At the r²SCAN level, K$_{5}$Hf$_{2}$F$_{13}$ (C2/m) (at 300 kelvin) shows a frequency at which the normalised accumulated lattice thermal conductivity for 100 nm crystallites reaches 50% of 39 cm-1 and a frequency at which the normalised accumulated lattice thermal conductivity for 100 nm crystallites reaches 90% of 209 cm-1.
According to r²SCAN, Ca$_{4}$SiP$_{4}$ (P4$_{2}$/nmc) (at 300 kelvin) has a frequency at which the normalised accumulated lattice thermal conductivity for 100 nm crystallites reaches 50% of 84 cm-1 and a frequency at which the normalised accumulated lattice thermal conductivity for 100 nm crystallites reaches 90% of 173 cm-1.
At the r2SCAN+U level, La$_{2}$FeGaO$_{6}$ (P2$_{1}$/c) (at 300 kelvin) shows a frequency at which the normalised accumulated lattice thermal conductivity for 100 nm crystallites reaches 50% of 68 cm-1 and a frequency at which the normalised accumulated lattice thermal conductivity for 100 nm crystallites reaches 90% of 311 cm-1.
According to r2SCAN+rVV10, Ga$_{2}$Te$_{5}$ (Cmc2$_{1}$) (at 300 kelvin) has a frequency at which the normalised accumulated lattice thermal conductivity for 100 nm crystallites reaches 50% of 41 cm-1 and a frequency at which the normalised accumulated lattice thermal conductivity for 100 nm crystallites reaches 90% of 95 cm-1.
At the r²SCAN level, La$_{2}$Al$_{2}$GeS$_{8}$ (Cmc2$_{1}$) (at 300 kelvin) shows a frequency at which the normalised accumulated lattice thermal conductivity for 100 nm crystallites reaches 50% of 46 cm-1 and a frequency at which the normalised accumulated lattice thermal conductivity for 100 nm crystallites reaches 90% of 162 cm-1.
According to r2SCAN+rVV10, Ba$_{3}$MnUS$_{6}$ (R-3c) (at 300 kelvin) has a frequency at which the normalised accumulated lattice thermal conductivity for 100 nm crystallites reaches 50% of 46 cm-1 and a frequency at which the normalised accumulated lattice thermal conductivity for 100 nm crystallites reaches 90% of 173 cm-1.
According to r²SCAN, defect chalcopyrite HgGa$_{2}$S$_{4}$ (at 600 kelvin) has a frequency at which the normalised accumulated lattice thermal conductivity for 100 nm crystallites reaches 50% of 36 cm-1 and a frequency at which the normalised accumulated lattice thermal conductivity for 100 nm crystallites reaches 90% of 117 cm-1.
At the r²SCAN level, Ca$_{2}$RhZrO$_{6}$ (P2$_{1}$/c) (at 300 kelvin) shows a frequency at which the normalised accumulated lattice thermal conductivity for 100 nm crystallites reaches 50% of 88 cm-1 and a frequency at which the normalised accumulated lattice thermal conductivity for 100 nm crystallites reaches 90% of 230 cm-1.
According to r²SCAN, Y$_{2}$Be$_{2}$GeO$_{7}$ (P-42$_{1}$m) (at 300 kelvin) has a frequency at which the normalised accumulated lattice thermal conductivity for 100 nm crystallites reaches 50% of 83 cm-1 and a frequency at which the normalised accumulated lattice thermal conductivity for 100 nm crystallites reaches 90% of 291 cm-1.
At the r²SCAN level, CuIn$_{2}$PS$_{2}$ (I-4m2) (at 300 kelvin) shows a frequency at which the normalised accumulated lattice thermal conductivity for 100 nm crystallites reaches 50% of 51 cm-1 and a frequency at which the normalised accumulated lattice thermal conductivity for 100 nm crystallites reaches 90% of 102 cm-1.
According to r²SCAN, AlSiO$_{3}$ (P-31m) (at 600 kelvin) has a frequency at which the normalised accumulated lattice thermal conductivity for 100 nm crystallites reaches 50% of 175 cm-1 and a frequency at which the normalised accumulated lattice thermal conductivity for 100 nm crystallites reaches 90% of 413 cm-1.
At the r²SCAN level, BaSc$_{2}$(P$_{2}$O$_{7}$)$_{2}$ (P-1) (at 300 kelvin) shows a frequency at which the normalised accumulated lattice thermal conductivity for 100 nm crystallites reaches 50% of 95 cm-1 and a frequency at which the normalised accumulated lattice thermal conductivity for 100 nm crystallites reaches 90% of 329 cm-1.